First-principles data

## HgMnSnSe4 (P222)
DFT-r2SCAN results
conventional cell volume (7 atoms): 199.8 Å³

## Mg3Sb2 (P42/nmc)
r²SCANh results
conventional cell volume (40 atoms): 1172 Å³

## chromium aluminium carbide MAX phase
DFT-HSE06 results
conventional cell volume: 85.25 Å³
number of formula units Z: 2
volume per atom: 10.66 Å³

## Hf2Si2TeSe (#99)
DFT-r2SCAN results
conventional cell volume: 124.8 Å³
number of atoms in the cell: 6
volume per atom: 20.81 Å³

## cubic niobium(III) nitride
AM05 results
conventional cell volume (Z = 4): 83.49 Å³
volume per atom: 10.44 Å³

## LiAgIn2S4 (#82)
DFT-PBE results
conventional cell volume: 389.0 Å³
number of formula units Z: 2

## Ba3MoN3 (#63)
PET-OMat-S (machine-learned potential) results
conventional cell volume (Z = 4): 651.4 Å³

## beta-rhenium(IV) chloride
PBE+D3(BJ) results
conventional cell volume (Z = 4): 480.6 Å³

## CsLaS2 (R-3m)
DFT-PBE results
conventional cell volume (hexagonal axes, 12 atoms): 396.8 Å³
volume per atom: 33.07 Å³

## Bi4Po3 (R-3m)
optB86b-vdW results
conventional cell volume (hexagonal axes, Z = 3): 758.9 Å³

## NiIn4 (#88)
DFT-PBEsol results
remark: doubtful: this method may have relaxed the cell to another structure than the given one
conventional cell volume (20 atoms): 438.2 Å³

## LaRe2Ni9 (#166)
DFT-r2SCAN results
conventional cell volume (hexagonal axes, 36 atoms): 458.3 Å³
volume per atom: 12.73 Å³

## TiSn4S8Se2 (P3m1)
rev-vdW-DF2 results
conventional cell volume: 343.4 Å³
number of atoms in the cell: 15

## Ba4SrBi3O12 (#229)
DFT-r2SCAN results
conventional cell volume: 665.2 Å³
number of atoms in the cell: 40

## Hf3ZrAu4In2 (Amm2)
MACE-MPA-0 (machine-learned potential) results
conventional cell volume: 818.0 Å³
number of formula units Z: 4
volume per atom: 20.45 Å³

## SrAg (#221)
DFT-PBEsol results
conventional cell volume (Z = 1): 56.63 Å³